Task: estimate the r2SCAN with HSE06 band edges result for a silicon-on-zinc antisite defect (Si_Zn) in kesterite Ag₂ZnSiSe₄ (at the chemical potential limit most favorable to the defect).
Answer: defect formation energy ΔH_D,q (q = +2, E_F = E_V) -0.45 eV, defect formation energy ΔH_D,q (q = +1, E_F = E_V) 0.95 eV, defect formation energy ΔH_D,q (q = 0, E_F = E_V) 1.78 eV, defect formation energy ΔH_D,q (q = -1, E_F = E_V) 4.14 eV and defect formation energy ΔH_D,q (q = -2, E_F = E_V) 6.33 eV

Q: What does r2SCAN give for rhombohedral KNaSe₆At₂ (R3)?
A: The average volume per atom is 39.8 Å³/atom.

Task: estimate the r2SCAN result for rhombohedral CaSc₃Au₄ (R3̄m).
Answer: width of the photon-energy range with hyperbolic dispersion 0.00 eV and mean interband ε″ (800–2500 nm) 30

Task: estimate the r2SCAN result for the (101̄0) surface plane of hexagonal Pd₃Cu (P6₃/mmc) (9.3 Å thin film).
Answer: nearest-neighbor distance averaged over all atoms 2.639 Å, slab thickness between the outermost nuclei 7.445 Å and separation of the closest pair of atoms 2.617 Å

Task: estimate the r2SCAN result for rhombohedral KZr₂O₂N (R3m).
Answer: average volume per atom 13.5 Å³/atom

Q: What does r2SCAN with HSE06 band edges give for a missing sulfur atom (V_S) in monoclinic Ag₃BiS₃ (P2₁/c) (Wyck. 4e, frac. coords 0.44 0.66 0.6, defect's lowest-energy growth limit) (remark: further charges may be stable)?
A: The defect formation energy ΔH_D,q (q = +2, E_F = E_V) is -0.02 eV, the defect formation energy ΔH_D,q (q = 0, E_F = E_V) is 1.27 eV, the defect formation energy ΔH_D,q (q = -1, E_F = E_V) is 2.94 eV and the defect formation energy ΔH_D,q (q = -2, E_F = E_V) is 4.32 eV.

Task: estimate the r2SCAN result for monoclinic CaBi₃Ru₄O₁₄ (C2).
Answer: bulk modulus K 150 GPa

Q: What does r2SCAN give for orthorhombic Ca₃CuAu₆Ge₄ (Imm2)?
A: The calculated E_g (with SOC) is 0.00 eV.

Task: estimate the r2SCAN+rVV10 result for rhombohedral Cs₂Pd₂Au (R3̄m).
Answer: Pd 4d PDOS at E_F (states/eV/Pd atom) 0.48 and Au 5d PDOS at E_F (states/eV/Au atom) 0.21

Q: What does r2SCAN give for tetragonal Pt₂CuGe (P4/mmm)?
A: The ε_2^inter(3 eV) is 17 and the ε_2^inter(5 eV) is 8.6.

Task: estimate the r2SCAN result for orthorhombic BaSrPd₂As₄ (Amm2).
Answer: ω_p 4.07 eV, square root of the mean-square Fermi velocity 6.91 ×10⁵ m/s, ρλ 21.9 ×10⁻¹⁶ Ω m², minimum plasma frequency 2.24 eV, plasma frequency along the direction where it is highest 5.16 eV and electrical resistivity times electron mean free path (ρ·λ) for transport along the best axis 15.1 ×10⁻¹⁶ Ω m²

Task: estimate the vdW-DF-C09 result for Sn2Cd2SeTe3 (P3m1) (remark: doubtful: it includes the strain energy of another functional's geometry).
Answer: formation energy from the elements -0.10 eV per atom